K2Ni3Te4 (space group R-3m) | HSE | calculated minimum direct band gap 1.35 eV